{"formula": "triclinic N3 Sr1 W1", "sg": "P1, no. 1", "xc": "r²SCAN", "static dielectric constant κ": 16}
{"formula": "rhombohedral Hg3 Mg1 Te5 Zn1", "sg": "R3m, no. 160", "xc": "r²SCAN", "a-axis length [Å]": 4.572, "c lattice constant [Å]": 55.93, "volumetric mass density [g/cm3]": 6.540, "mean distance to the closest neighbouring atom [Å]": 2.774, "smallest first-neighbour distance of mercury [Å]": 2.822, "distance from Hg to its farthest first-shell neighbor [Å]": 2.848}
{"formula": "γ-InSe", "case": "p-type conduction", "xc": "r2SCAN with spin–orbit coupling", "remark": "The undoped crystal's own electrons and holes change the coefficient by 10 μV/K or more up to 10¹⁸ per cm³ at 900 K, and the second set's often at heavier doping and lower temperature too. Those values hang on the gap, and on giving electrons and holes the same relaxation time. r2SCAN usually makes a gap too narrow. HSE06 gives these bands a gap of 1.13 eV", "thermopower at 300 K for a doping level of 1e+18 cm⁻³ [uV/K]": 418, "thermopower at 300 K for a doping level of 1e+19 cm⁻³ [uV/K]": 227, "thermopower at 300 K for a doping level of 1e+20 cm⁻³ [uV/K]": 79, "thermopower at 300 K for a doping level of 1e+21 cm⁻³ [uV/K]": 20}
{"formula": "trigonal Cs1 K1 Rb1 Sb1", "sg": "P3̄m1, no. 164", "xc": "r2SCAN+rVV10", "mean Cs Bader volume [Å^3]": 45.1, "mean Rb Bader volume [Å^3]": 35.4, "mean K Bader volume [Å^3]": 27.6, "mean Sb Bader volume [Å^3]": 76.8}
{"formula": "LaYMo2N6", "sg": "Pm", "case": "+2.4% uniaxial strain along [001], other dimensions held", "xc": "r²SCAN", "min. optical phonon freq. at Γ (imag. as negative) [1/cm]": 47.55, "direction-averaged optical dielectric constant": 7.208, "directionally averaged long-wavelength refractive index": 2.685}
{"formula": "orthorhombic La1 O4 Ta1", "sg": "Pbca, no. 61", "case": "La 3d core level, reference: fcc lanthanum, in space group 225", "xc": "r²SCAN", "initial-state contribution to the core-level shift [eV]": -2.97}
{"formula": "Cr2MnFe", "sg": "F-43m", "xc": "r²SCAN", "relative change in magnetic moment per unit volumetric strain, (dM/M)/(dV/V)": 1.47, "bulk modulus −V(∂P/∂V) [GPa]": 114}
{"formula": "C16H14Br2CuN2O4", "sg": "C2/c", "xc": "HSE06", "theoretical minimum direct band gap [eV]": 2.59}